PBE+D3 predicts that a freestanding sheet of Sr2CuO2I2 (space group I4/mmm) (2 ML) has a cleavage energy of 0.31 J/m2.